First-principles data

We ran r2SCAN shifted to the HSE06 gap on Nd<sub>2</sub>TiO<sub>5</sub> (space group Pnma) and found that its n<sub>a</sub>(589 nm) is 2.03, its refractive index along the b axis at 589 nm is 2.02 and its refractive index along the c axis at 589 nm is 2.03.
When BaMnCl<sub>4</sub> (space group I4<sub>1</sub>/amd) is calculated with r2SCAN+U+rVV10 shifted to the HSE06 gap, the refractive index perpendicular to the c axis at 589 nm is 1.66 and the refractive index along the c axis at 589 nm is 1.69.